Computed values

| Formula | Symmetry | Case | Functional | Remark | Result | expt. |
|---|---|---|---|---|---|---|
| Cu₂Ga₂SeS₃ | C2 | at 600 kelvin | r2SCAN | - | median free path ℓ of the phonons that carry heat 76 nm; median v_g of heat-carrying phonons 2.8 km s⁻¹; median τ of heat-carrying phonons 25 ps | - |
| BaTiCuAs2 | I-4m2 | - | r2SCAN | - | formation energy from the elements -1.0 eV/atom | - |
| Bi3TiSbO9 | P21 | - | r2SCAN | - | VB1–VB2 splitting 0.00 eV | - |
| 6H-perovskite Ba₃MgRu₂O₉ | - | - | r2SCAN | - | energy above the convex hull 0.0 meV per atom; cohesive energy of the solid 5.40 eV/atom; ρ_calc 6.35 g/cm3 | - |
| KCdInCl₆ | P312 | - | r2SCAN | - | formation energy from the elements -1.6 eV/atom | - |
| MnFeSe₂ | P4̄m2 | - | r2SCAN+rVV10 | - | modulus of elasticity in shear 16.7 GPa; Young's modulus 40.8 GPa; Poisson's ratio σ 0.22; ρ_calc 5.06 g/cm3; incompressibility K 22.0 GPa; A^U 1.3 | - |
| LiSrGaN₂ | C2/m | - | r2SCAN | - | ρ_calc 4.91 g/cm3; energy relative to competing phases -14 meV per atom; cohesive energy of the solid 3.90 eV/atom | LiSrGaN2 (monoclinic): density 4.914 g/cm³ (173 K, calculated from X-ray cell) |
| stannite-type Cu₂FeGeSe₄ | - | - | r2SCAN | - | energy above the convex hull 13 meV per atom; cohesive energy of the solid 3.63 eV/atom; ρ_calc 5.48 g/cm3 | density 5.47 g/cm³ (tetragonal, calculated from X-ray cell) |
| NdP3O9 | C2221 | - | r2SCAN shifted to the HSE06 gap | 4f levels left out | optical absorption edge at 1 μm⁻¹ (direct transitions only) 7.86 eV; calculated offset of the absorption onset above the band gap 0.36 eV; optical absorption edge at 10 μm⁻¹ (direct transitions only) 8.37 eV; direct absorption coefficient at 589 nm 0.00 per μm; ideal solar cell efficiency η (thickness L = 0.5 μm, direct absorption) 0.0 % | - |
| Ag₂AlBO₄ (101) | I4̄ | top layer BO, then O, from the bulk band edges | r2SCAN | - | surface ionization potential (IP) 7.0 eV | - |
| CaPt2O4 | P42/mmc | - | r2SCAN | - | total spin moment M_spin with spin–orbit coupling (SOC) 0.00 μB per formula unit | - |
| Mo₃CrGa₂C₂ | P3m1 | - | r2SCAN | metallic, and in good metals electrons carry most of the heat | K/G 1.81; longitudinal wave velocity 6.37 km s⁻¹; transverse speed of sound 3.59 km s⁻¹; average speed of sound 3.99 km s⁻¹; Debye characteristic temperature 507 K; theoretical minimum κ_L 1.4 W m-1 K-1 | - |